Computed values

crystal	symmetry	theory	result
Zr₂BaPbO₆	#123	DFT-r2SCAN	unit cell volume 146.5 Å³; number of formula units Z 1
CdHgSTe	#160	DFT-PBEsol	volume of the conventional unit cell (hexagonal axes) 353.1 Å³; number of formula units Z 3
ordered ScIn₀.₅Al₀.₅O₃	#146	WC	unit-cell volume (hexagonal axes) 334.4 Å³; number of atoms in the cell 30
TiFeRhGe	F-43m	DFT-r2SCAN	volume of the conventional unit cell 212.8 Å³; number of atoms in the cell 16; volume per atom 13.30 Å³
Zr₃O	#36	DFT-r2SCAN	volume of the conventional unit cell (Z = 4) 288.2 Å³
Cs2GeSe3	C2/m	r2SCAN+rVV10	cell volume 887.0 Å³; number of formula units Z 4
HgCu₂SiSTe₃	#8	DFT-r2SCAN	unit cell volume 410.8 Å³; number of atoms in the cell 16
Ru₄Ti₃Sb	#166	DFT-r2SCAN	unit cell volume (hexagonal axes) 356.8 Å³; number of formula units Z 3; volume per atom 14.87 Å³
Au₅Ta	#38	PET-OMat-S (machine-learned potential)	unit cell volume 212.1 Å³; number of atoms in the cell 12
Zn₇Cu₁₁Pd₂	#139	DFT-r2SCAN	conventional cell volume (40 atoms) 500.0 Å³; volume per atom 12.50 Å³
CdSc2S4	Fd-3m	DFT (LDA)	cell volume V 1186 Å³; number of atoms in the cell 56
SnOs₂MnSc₂	#164	DFT-PBEsol	volume of the conventional unit cell (6 atoms) 97.66 Å³; volume per atom 16.28 Å³
Cu₄SiS₅	#82	DFT-r2SCAN	unit-cell volume (20 atoms) 348.2 Å³
Cs2TlInO4	P2/m	DFT-r2SCAN	unit cell volume 141.1 Å³; number of formula units Z 1
Au₆RhLi₄Ge₆	#229	DFT-PBEsol	conventional cell volume (Z = 2) 560.0 Å³
TiPt₂S₆	#12	r2SCAN+rVV10	unit cell volume (Z = 2) 356.4 Å³
BiLaCs₂S₄	#10	vdW-DF-cx	unit cell volume (Z = 1) 249.2 Å³
ordered Sr₀.₅Ca₀.₅O	#187	DFT (LDA)	cell volume 58.15 Å³; number of atoms in the cell 4
YAl	Pm-3m	DFT-PBEsol	cell volume V 45.27 Å³; number of formula units Z 1
BaZnOS	Cmcm	r2SCAN+D4	cell volume (16 atoms) 309.0 Å³; volume per atom 19.31 Å³
InAg₂	#194	PET-OMat-S (machine-learned potential)	unit cell volume (6 atoms) 118.9 Å³
Zr₂CaBaO₆	#44	DFT-PBE	cell volume 284.0 Å³; number of formula units Z 2
tetragonal thallium monosulfide	#140	DFT-PBE	unit cell volume (16 atoms) 448.3 Å³
NiZr3Te6	P-31m	DFT-r2SCAN	cell volume (Z = 1) 270.2 Å³